First-principles data

LiTiVO4 (space group Imma) by r²SCAN -> magnetic moment per formula unit 0.00 μB
Mn4Cu2Au2N (space group I4/mmm) by r²SCAN -> total spin moment 0.00 μB/formula unit
CsHf3Bi4Sb (space group Pmmm) by r²SCAN -> net moment m per formula unit 0.00 μB
Zr2As2Te (space group Pnma) by r2SCAN+rVV10 -> total magnetic moment per formula unit 0.00 μB